CsTeF6 in R-3m by r2SCAN meta-GGA -> V<sub>zz</sub> at the F nucleus 15.1 ×10²¹ V/m², F-site field-gradient asymmetry parameter 0.07
Ag<sub>4</sub>YSi<sub>2</sub> in Cmmm by r2SCAN meta-GGA -> V<sub>zz</sub> at the Y nucleus 1.85 ×10²¹ V/m², Y-site field-gradient asymmetry parameter 0.03, V<sub>zz</sub> at the Si nucleus 0.73 ×10²¹ V/m², Si-site field-gradient asymmetry parameter 0.21
Cs2RbInP2 in Ibam by r2SCAN+rVV10 -> V<sub>zz</sub> at the P nucleus -6.65 ×10²¹ V/m², P-site field-gradient asymmetry parameter 0.11
Y<sub>8</sub>CAs<sub>3</sub>Se<sub>4</sub> in R-3m by r2SCAN meta-GGA -> V<sub>zz</sub> at the C nucleus 0.24 ×10²¹ V/m², C-site field-gradient asymmetry parameter 0.00, V<sub>zz</sub> at the As nucleus -1.22 ×10²¹ V/m², As-site field-gradient asymmetry parameter 0.51, magnitude of C<sub>Q</sub>(As) 9.19 MHz, maximum arsenic nuclear quadrupole resonance (NQR) frequency 4.79 MHz
InRuCo<sub>2</sub>C in P4/mmm by r2SCAN meta-GGA -> V<sub>zz</sub> at the C nucleus -0.63 ×10²¹ V/m², C-site field-gradient asymmetry parameter 0.00
Na<sub>4</sub>Al<sub>3</sub>CrP<sub>8</sub>O<sub>28</sub> in P1 by r2SCAN+U -> V<sub>zz</sub> at the Cr nucleus -0.92 ×10²¹ V/m², Cr-site field-gradient asymmetry parameter 0.66, magnitude of C<sub>Q</sub>(Cr) 3.35 MHz, maximum chromium nuclear quadrupole resonance (NQR) frequency 1.79 MHz
Rh<sub>2</sub>GdB<sub>2</sub>C in I4/mmm by r2SCAN meta-GGA -> V<sub>zz</sub> at the Gd nucleus 1.04 ×10²¹ V/m², Gd-site field-gradient asymmetry parameter 0.00, magnitude of C<sub>Q</sub>(Gd) 31.8 MHz, maximum gadolinium nuclear quadrupole resonance (NQR) frequency 15.9 MHz, V<sub>zz</sub> at the Rh nucleus 12.8 ×10²¹ V/m², Rh-site field-gradient asymmetry parameter 0.00
AlPtMn in P6<sub>3</sub>/mmc by r2SCAN meta-GGA -> V<sub>zz</sub> at the Mn nucleus -1.79 ×10²¹ V/m², Mn-site field-gradient asymmetry parameter 0.00, magnitude of C<sub>Q</sub>(Mn) 14.3 MHz, maximum manganese nuclear quadrupole resonance (NQR) frequency 4.29 MHz, V<sub>zz</sub> at the Al nucleus 3.14 ×10²¹ V/m², Al-site field-gradient asymmetry parameter 0.00
Tl3RuO7 in Pbam by r2SCAN meta-GGA -> V<sub>zz</sub> at the Ru nucleus 8.47 ×10²¹ V/m², Ru-site field-gradient asymmetry parameter 0.17, magnitude of C<sub>Q</sub>(Ru) 94.2 MHz, maximum ruthenium nuclear quadrupole resonance (NQR) frequency 28.1 MHz
SrB<sub>2</sub>TeO<sub>6</sub> in R-3 by r2SCAN meta-GGA -> V<sub>zz</sub> at the Sr nucleus -5.07 ×10²¹ V/m², Sr-site field-gradient asymmetry parameter 0.00, magnitude of C<sub>Q</sub>(Sr) 37.4 MHz, maximum strontium nuclear quadrupole resonance (NQR) frequency 6.23 MHz, V<sub>zz</sub> at the B nucleus 2.62 ×10²¹ V/m², B-site field-gradient asymmetry parameter 0.00
SnSc<sub>5</sub>Te<sub>5</sub> in C2/m by r2SCAN+rVV10 -> V<sub>zz</sub> at the Sn nucleus 3.09 ×10²¹ V/m², Sn-site field-gradient asymmetry parameter 0.19
Al<sub>3</sub>RhZr<sub>2</sub> in R-3m by r2SCAN meta-GGA -> V<sub>zz</sub> at the Al nucleus -1.57 ×10²¹ V/m², Al-site field-gradient asymmetry parameter 0.37, magnitude of C<sub>Q</sub>(Al) 5.55 MHz, maximum aluminum nuclear quadrupole resonance (NQR) frequency 1.62 MHz
Rh<sub>6</sub>HfGe<sub>3</sub>P in P-6m2 by r2SCAN meta-GGA -> V<sub>zz</sub> at the Hf nucleus -8.94 ×10²¹ V/m², Hf-site field-gradient asymmetry parameter 0.00, magnitude of C<sub>Q</sub>(Hf) 728 MHz, maximum hafnium nuclear quadrupole resonance (NQR) frequency 156 MHz, V<sub>zz</sub> at the Ge nucleus 9.39 ×10²¹ V/m², Ge-site field-gradient asymmetry parameter 0.68
MoNa<sub>5</sub>O<sub>5</sub> in C2/m by r2SCAN+U -> V<sub>zz</sub> at the Mo nucleus 15.3 ×10²¹ V/m², Mo-site field-gradient asymmetry parameter 0.34, magnitude of C<sub>Q</sub>(Mo) 8.14 MHz, maximum molybdenum nuclear quadrupole resonance (NQR) frequency 2.39 MHz
C9H14F5PSe in P-1 by r2SCAN+rVV10 -> V<sub>zz</sub> at the P nucleus 5.29 ×10²¹ V/m², P-site field-gradient asymmetry parameter 0.35, V<sub>zz</sub> at the Se nucleus 51.5 ×10²¹ V/m², Se-site field-gradient asymmetry parameter 0.06
PaGa<sub>2</sub>SrI<sub>8</sub> in P2/m by r2SCAN+rVV10 -> V<sub>zz</sub> at the Sr nucleus 2.34 ×10²¹ V/m², Sr-site field-gradient asymmetry parameter 0.98, magnitude of C<sub>Q</sub>(Sr) 17.3 MHz, maximum strontium nuclear quadrupole resonance (NQR) frequency 2.64 MHz, V<sub>zz</sub> at the Ga nucleus 3.20 ×10²¹ V/m², Ga-site field-gradient asymmetry parameter 0.25